Calculated properties

With r2SCAN+rVV10, we obtain for Sr$_{2}$Pt$_{4}$InBi$_{3}$ [P$\bar{4}$m2] a distance to the convex hull of 68 meV per atom, a cohesive energy (E$_{coh}$) of 4.50 eV/atom, a total DOS at the Fermi energy of 0.50 per eV per atom, a γ$_{band}$ of 11.9 mJ/(mol K²), a density ρ of 11.45 g/cm^3 and a formation energy E$_{f}$ calculated with spin–orbit coupling (SOC) of -0.554 eV/atom.
Calculations on La$_{4}$RuAg$_{2}$ [C2/m] with DFT (r2SCAN) yield a distance to the convex hull of 60 meV per atom, a cohesive energy (E$_{coh}$) of 4.21 eV/atom, a total DOS at the Fermi energy of 0.85 per eV per atom, a γ$_{band}$ of 14.07 mJ/(mol K²) and a density ρ of 6.91 g/cm^3.
With DFT (r2SCAN), we obtain for NbVIr6 [P-6m2] a distance to the convex hull of 24 meV per atom, a cohesive energy (E$_{coh}$) of 7.33 eV/atom, a total DOS at the Fermi energy of 0.36 per eV per atom, a γ$_{band}$ of 6.80 mJ/(mol K²), a density ρ of 18.79 g/cm^3 and a formation energy E$_{f}$ calculated with spin–orbit coupling (SOC) of -0.591 eV/atom.
Calculations on Sc$_{8}$SnSb$_{5}$ [I$\bar{4}$] with DFT (r2SCAN) yield a distance to the convex hull of 22 meV per atom, a cohesive energy (E$_{coh}$) of 4.42 eV/atom, a total DOS at the Fermi energy of 0.46 per eV per atom, a γ$_{band}$ of 15.3 mJ/(mol K²), a density ρ of 5.45 g/cm^3 and a formation energy E$_{f}$ calculated with spin–orbit coupling (SOC) of -0.973 eV/atom.
With DFT (r2SCAN), we obtain for CoRuSn$_{4}$ [I422] a distance to the convex hull of 86 meV per atom, a cohesive energy (E$_{coh}$) of 4.02 eV/atom, a total DOS at the Fermi energy of 0.30 per eV per atom, a γ$_{band}$ of 4.32 mJ/(mol K²), a density ρ of 9.19 g/cm^3 and a formation energy E$_{f}$ calculated with spin–orbit coupling (SOC) of -0.002 eV/atom.
With DFT (r2SCAN), we obtain for GeSiON$_{2}$ [P2$_{1}$] a 50 K vibrational entropy of 2.5 J/(mol K), a 100 K vibrational entropy of 12.5 J/(mol K), a 200 K vibrational entropy of 39.5 J/(mol K), a 298 K vibrational entropy of 65.0 J/(mol K), a 600 K vibrational entropy of 129.5 J/(mol K) and a 1000 K vibrational entropy of 186.5 J/(mol K).
Calculations on LaMgIrIn$_{3}$ [Pmma] with DFT (r2SCAN) yield a distance to the convex hull of 0.0 meV per atom, a cohesive energy (E$_{coh}$) of 3.93 eV/atom, a total DOS at the Fermi energy of 0.41 per eV per atom, a γ$_{band}$ of 5.88 mJ/(mol K²), a density ρ of 8.44 g/cm^3 and a formation energy E$_{f}$ calculated with spin–orbit coupling (SOC) of -0.605 eV/atom.
Calculations on Y$_{2}$O(CN$_{2}$)$_{2}$ [C2/c] with DFT (r2SCAN) yield a 50 K vibrational entropy of 7.2 J/(mol K), a 100 K vibrational entropy of 34.2 J/(mol K), a 200 K vibrational entropy of 98.1 J/(mol K), a 298 K vibrational entropy of 153.0 J/(mol K), a 600 K vibrational entropy of 272.7 J/(mol K) and a 1000 K vibrational entropy of 374.4 J/(mol K).
Calculations on YNi$_{2}$ [Fd$\bar{3}$m] with DFT (r2SCAN) yield a heat capacity C$_{v}$ at 50 K of 19.8 J/(mol K), a heat capacity C$_{v}$ at 100 K of 48.6 J/(mol K), a heat capacity C$_{v}$ at 200 K of 66.6 J/(mol K), a heat capacity C$_{v}$ at 298 K of 70.8 J/(mol K), a heat capacity C$_{v}$ at 600 K of 73.8 J/(mol K) and a heat capacity C$_{v}$ at 1000 K of 74.4 J/(mol K).
With DFT (r2SCAN), we obtain for CaRu2GeC [Cmcm] a distance to the convex hull of 49 meV per atom, a cohesive energy (E$_{coh}$) of 5.59 eV/atom, a total DOS at the Fermi energy of 0.71 per eV per atom, a γ$_{band}$ of 8.40 mJ/(mol K²) and a density ρ of 6.90 g/cm^3.
With PBEsol+DMFT, we obtain for ordered Ti$_{1.5}$Zr$_{1.5}$Au [R32] (remark: doubtful: differences from other cells or methods may come from unequal k-meshes, smearings or other settings) a Sommerfeld coefficient γ of 9.652 mJ/(mol K²).
With DFT (r2SCAN), we obtain for ZnMn3N2 [P63/mmc] a distance to the convex hull of 38 meV per atom, a cohesive energy (E$_{coh}$) of 3.90 eV/atom, a total DOS at the Fermi energy of 0.31 per eV per atom, a γ$_{band}$ of 4.38 mJ/(mol K²) and a density ρ of 6.49 g/cm^3.
With DFT (r2SCAN), we obtain for Pd$_{3}$PtCu$_{6}$ [P2$_{1}$/m] a distance to the convex hull of 15 meV per atom, a cohesive energy (E$_{coh}$) of 4.26 eV/atom, a total DOS at the Fermi energy of 0.24 per eV per atom, a γ$_{band}$ of 5.6 mJ/(mol K²), a density ρ of 11.49 g/cm^3 and a formation energy E$_{f}$ calculated with spin–orbit coupling (SOC) of -0.118 eV/atom.
Calculations on AgCd$_{2}$GaSe$_{2}$S$_{2}$ [Cm] with r2SCAN+rVV10 yield a 50 K vibrational entropy of 64.8 J/(mol K), a 100 K vibrational entropy of 137.6 J/(mol K), a 200 K vibrational entropy of 246.4 J/(mol K), a 298 K vibrational entropy of 319.2 J/(mol K), a 600 K vibrational entropy of 454.4 J/(mol K) and a 1000 K vibrational entropy of 555.2 J/(mol K).
Calculations on Zr$_{3}$Pd$_{2}$Ni$_{2}$Bi$_{2}$P$_{2}$ [Pm] with PBEsol+DMFT yield a Sommerfeld coefficient γ of 8.44 mJ/(mol K²).
With r2SCAN+rVV10, quasi-harmonic to first order, at constant pressure, with the electrons' part, if any, we obtain for Zn$_{3}$BeS$_{4}$ [R3m] a r2SCAN isobaric heat capacity at 300 K of 174.4 J/(mol K).
Calculations on BaInAs [P4/nmm] with r2SCAN+rVV10 yield a distance to the convex hull of 135 meV per atom, a cohesive energy (E$_{coh}$) of 3.53 eV/atom, a total DOS at the Fermi energy of 0.24 per eV per atom, a γ$_{band}$ of 1.68 mJ/(mol K²) and a density ρ of 5.25 g/cm^3.
Calculations on SrMg$_{3}$Pd$_{2}$ [P6/mmm] with DFT (r2SCAN) yield a distance to the convex hull of 40 meV per atom, a cohesive energy (E$_{coh}$) of 3.02 eV/atom, a total DOS at the Fermi energy of 0.40 per eV per atom, a γ$_{band}$ of 5.64 mJ/(mol K²) and a density ρ of 4.70 g/cm^3.
Calculations on vacancy-ordered double perovskite Rb$_{2}$PdCl$_{6}$ [Fm$\bar{3}$m] with r2SCAN+rVV10 yield a heat capacity C$_{v}$ at 50 K of 88.2 J/(mol K), a heat capacity C$_{v}$ at 100 K of 150.3 J/(mol K), a heat capacity C$_{v}$ at 200 K of 197.1 J/(mol K), a heat capacity C$_{v}$ at 298 K of 210.6 J/(mol K), a heat capacity C$_{v}$ at 600 K of 220.5 J/(mol K) and a heat capacity C$_{v}$ at 1000 K of 223.2 J/(mol K).
Calculations on C14 Laves phase KAu2 [P63/mmc] with DFT (r2SCAN) yield a heat capacity C$_{v}$ at 50 K of 43.2 J/(mol K), a heat capacity C$_{v}$ at 100 K of 63.3 J/(mol K), a heat capacity C$_{v}$ at 200 K of 71.7 J/(mol K), a heat capacity C$_{v}$ at 298 K of 73.2 J/(mol K), a heat capacity C$_{v}$ at 600 K of 74.4 J/(mol K) and a heat capacity C$_{v}$ at 1000 K of 74.7 J/(mol K).
Calculations on VSeS [P3m1] (3 + 3 superlattice) with PBEsol+DMFT yield a Sommerfeld coefficient γ of 9.675 mJ/(mol K²).
Calculations on Ti$_{2}$AlC [R$\bar{3}$m] (-1.5% (11$\bar{2}$0) biaxial strain) with PBEsol+DMFT yield a Sommerfeld coefficient γ of 3.548 mJ/(mol K²). When unstrained Ti2AlC (MAX phase, P63/mmc) is measured, the Sommerfeld coefficient is 4.6 mJ/(mol K²) (low-temperature heat capacity).
With DFT (r2SCAN), we obtain for Rh4Ga3Ge [P4/mmm] a distance to the convex hull of 77 meV per atom, a cohesive energy (E$_{coh}$) of 4.88 eV/atom, a total DOS at the Fermi energy of 0.35 per eV per atom, a γ$_{band}$ of 6.56 mJ/(mol K²) and a density ρ of 10.5 g/cm^3.
Calculations on Fe$_{2}$AlGe [P4/mmm] with PBEsol+DMFT yield a Sommerfeld coefficient γ of 13.172 mJ/(mol K²).
Calculations on Ir$_{2}$ZnSn$_{2}$ [P$\bar{3}$m1] with DFT (r2SCAN) yield a distance to the convex hull of 47 meV per atom, a cohesive energy (E$_{coh}$) of 4.68 eV/atom, a total DOS at the Fermi energy of 0.36 per eV per atom, a γ$_{band}$ of 4.20 mJ/(mol K²), a density ρ of 12.62 g/cm^3 and a formation energy E$_{f}$ calculated with spin–orbit coupling (SOC) of -0.209 eV/atom.
Calculations on MoRuP [P$\bar{6}$2m] with DFT (r2SCAN) yield a distance to the convex hull of 43 meV per atom, a cohesive energy (E$_{coh}$) of 5.62 eV/atom, a total DOS at the Fermi energy of 0.63 per eV per atom, a γ$_{band}$ of 4.44 mJ/(mol K²) and a density ρ of 9.32 g/cm^3.
With DFT (r2SCAN), we obtain for InAl$_{11}$O$_{17}$ [P6$_{3}$/mmc] a heat capacity C$_{v}$ at 50 K of 38 J/(mol K), a heat capacity C$_{v}$ at 100 K of 122 J/(mol K), a heat capacity C$_{v}$ at 200 K of 328 J/(mol K), a heat capacity C$_{v}$ at 298 K of 470 J/(mol K), a heat capacity C$_{v}$ at 600 K of 638 J/(mol K) and a heat capacity C$_{v}$ at 1000 K of 690 J/(mol K).
Calculations on LiMgCuAl [F$\bar{4}$3m] with r2SCAN, harmonic yield an upper-to-lower edge frequency ratio of the lowest phonon band gap (r2SCAN, 1 if no gap) of 1.13, an E$_{ZPE}$ (r2SCAN) of 45.6 meV per atom and a phonon entropy at 298 K calculated with r2SCAN of 101.2 J/(mol K).
With r2SCAN+rVV10, we obtain for BiCdO2Cl [P21/m] a heat capacity C$_{v}$ at 50 K of 36.0 J/(mol K), a heat capacity C$_{v}$ at 100 K of 65.5 J/(mol K), a heat capacity C$_{v}$ at 200 K of 95.5 J/(mol K), a heat capacity C$_{v}$ at 298 K of 108.5 J/(mol K), a heat capacity C$_{v}$ at 600 K of 120.0 J/(mol K) and a heat capacity C$_{v}$ at 1000 K of 123.0 J/(mol K).
Calculations on La4O4S3 [Amm2] with r2SCAN, harmonic yield an upper-to-lower edge frequency ratio of the lowest phonon band gap (r2SCAN, 1 if no gap) of 1, an E$_{ZPE}$ (r2SCAN) of 44.3 meV per atom and a phonon entropy at 298 K calculated with r2SCAN of 300 J/(mol K).
With DFT (r2SCAN), we obtain for Sr$_{6}$AgZn$_{5}$ [Cmmm] a distance to the convex hull of 45 meV per atom, a cohesive energy (E$_{coh}$) of 1.92 eV/atom, a total DOS at the Fermi energy of 0.66 per eV per atom, a γ$_{band}$ of 18.7 mJ/(mol K²) and a density ρ of 4.53 g/cm^3.
With PET-OMAD-S (machine-learned potential), we obtain for Mg3RhAg2 [P4/mmm] a lowest optical phonon frequency at Γ (imaginary shown as negative) of 80.16 cm⁻¹, an average linear thermal expansion coefficient at 300 K of 18.92 ppm/K, a Grüneisen parameter at 300 K of 1.904, an isobaric heat capacity at 300 K of 144.42 J/(mol K) and an entropy at 298.15 K of 206.64 J/(mol K).